Within PBEsol, ZrCo2Al (Fm-3m) (remark: other calculations of this phase find no net moment) is found to have a magnetic moment per formula unit of 0.98 μB.
MgAl3GeN5 (P21) was studied in r2SCAN, where its magnetic moment equals 0.00 μB/formula unit.